Computed values

According to r2SCAN+rVV10 with HSE06 band edges, P6/mmm YSi2(10-10) on P42/nmc ZrO2(001) (remark: this method failed a lab check: a barrier's change between two metals on one substrate) has an electron barrier of 1.22 eV and a hole barrier of 4.47 eV.
According to r2SCAN+rVV10 with HSE06 band edges, the CuAl2 (110) (I4/mcm)/BAs (110) (F-43m) contact (remark: this method failed a lab check: a barrier's change between two metals on one substrate) has an electron barrier of 1.55 eV and a hole barrier of 0.209 eV.
At the r2SCAN with HSE06 band edges level, CaMg2 on H-terminated diamond(111) (remark: this method failed its lab check) shows an electron barrier of 3.69 eV and a hole barrier of 1.60 eV.
According to r2SCAN with HSE06 band edges, IrSi on SiGe(001) has an electron barrier of 0.75 eV and a hole barrier of 0.28 eV.
According to r2SCAN with HSE06 band edges, Rh2Ge on InAlP2(001) (remark: this method failed a lab check: a barrier's change between two contacts on one III–V crystal; this method failed a lab check: a barrier's change between two nitrides or other such compounds on Si or Ge) has an electron barrier of 1.24 eV and a hole barrier of 0.99 eV.
At the r2SCAN+rVV10 with HSE06 band edges level, the NiSi2 (111) (Fm-3m)/CaZn2As2 (0001) (P-3m1) contact (remark: this method failed a lab check: a barrier's change between two metals on one substrate) shows an electron barrier of 1.03 eV and a hole barrier of 0.18 eV.
According to r2SCAN+rVV10 with HSE06 band edges, the ScGe (010) (Cmcm)/SrZrO3 (110) (Pm-3m) contact (remark: this method failed a lab check: a barrier's change between two metals on one substrate) has an electron barrier of 0.73 eV and a hole barrier of 4.12 eV.
At the r2SCAN+rVV10 with HSE06 band edges level, Pm-3m RuAl(110) on R-3m Ba2NF(10-14) (remark: this method failed a lab check: a barrier's change between two metals on one substrate) shows an electron barrier of 0.18 eV and a hole barrier of 1.66 eV.